Calculated properties

ScZnLi3S4 (Pm) | PBEsol | density 2.71 g/cm³
Pd3H2 (P-3m1) | PBEsol | density 11.00 g/cm³ | states at Fermi level 0.31 per eV per atom
BaSrTi2O6 (Pmm2) | r2SCAN+rVV10 | density 5.62 g/cm³ | energy above competing phases 6 meV/atom | cohesive energy 6.61 eV/atom
NiCsO2 (C2/m) | r2SCAN+U | density 4.24 g/cm³
Ag2CsF7 (C2/c) | r²SCAN | density 4.51 g/cm³ | energy above competing phases -11 meV/atom | cohesive energy 2.89 eV/atom
Na2Li3AuSb2 (P63/mmc) | r²SCAN | density 4.58 g/cm³ | energy above competing phases 84 meV/atom | cohesive energy 2.49 eV/atom
PdNiBaP2 (P4/nmm) | r²SCAN | density 6.14 g/cm³ | cohesive energy 4.36 eV/atom | states at Fermi level 0.635 per eV per atom
LiMgN (lithium magnesium nitride) (R-3m) | r2SCAN+rVV10 | density 2.43 g/cm³ | energy above competing phases 34 meV/atom | cohesive energy 3.52 eV/atom; vs lab value: LiMgN (antifluorite type): density = 2.41 g/cm³
W2Cr2Sr4O11 (I4/mmm) | r²SCAN | density 6.83 g/cm³ | cohesive energy 5.90 eV/atom | states at Fermi level 0.20 per eV per atom
Y(NH2)3 (yttrium amide) (R-3) | r2SCAN+D3 | density 2.19 g/cm³
MnFeO5As (C2/c) | r²SCAN | density 4.52 g/cm³ | energy above competing phases 64 meV/atom | cohesive energy 4.73 eV/atom | states at Fermi level 0.03 per eV per atom
2H-SiC (P63mc) | r²SCAN | density 3.223 g/cm³ | mean distance to the nearest neighbour 1.882 Å | lattice constant a 3.074 Å | lattice constant c 5.047 Å | shortest distance from Si to another atom 1.882 Å; vs lab value: density = 3.2 g/cm³ (2H wurtzite, single crystal, X-ray density, X-ray diffraction), a = 3.08, c = 5.05 Å (2H (wurtzite))
PdLiH (P4/mmm) | r²SCAN | density 6.35 g/cm³ | energy above competing phases -6 meV/atom | cohesive energy 3.09 eV/atom | states at Fermi level 0.17 per eV per atom
Rb4Cr3O11 (Cm) | r²SCAN | density 3.53 g/cm³ | energy above competing phases 19 meV/atom | cohesive energy 4.54 eV/atom
KHClF (Ima2) | r²SCAN | density 2.02 g/cm³ | energy above competing phases 16 meV/atom | cohesive energy 3.28 eV/atom
PdP2 (palladium diphosphide) (Pa-3) | r²SCAN | density 5.91 g/cm³ | cohesive energy 4.06 eV/atom; vs lab value: PdP2 (C2/c): density = 5.638 g/cm³ (x-ray)